DFT results

## triclinic Hf2SnSTeSe4 in P1, No. 1
rev-vdW-DF2 results
remark: doubtful: it includes the strain energy of another functional's geometry
energy of mixing from Hf2SnSSe5 and Hf2SnSTe5 in the Cm structure: 3.596 meV/atom